| Crystal | Symmetry | Method | Remark | Barrier to splitting gaseous H2O in r2SCAN [eV] | Barrier to splitting adsorbed H2O in r2SCAN [eV] | Transition-state energy for splitting H2O in r2SCAN [eV] |
|---|---|---|---|---|---|---|
| Ag₂Ti₃N₂ (0001) surface | R-3m, no. 166 | r2SCAN meta-GGA | on (0001), next to Ag | 1.17 | 1.47 | 1.17 |